Computed values

Cm ScAl3N4(010) [wurtzite (11-20)] on I-42d CuBSe2(101) by r²SCAN+rVV10 with HSE06 band edges => valence band offset of the film with respect to the substrate -1.83 eV, conduction band offset of the film with respect to the substrate 0.86 eV